1. IrNiO4 [#65]: r2SCAN+U total spin moment per formula unit 0.00 μB
2. Au7Ge2K4 [#166]: DFT-PBE net magnetic moment 0.00 μB/formula unit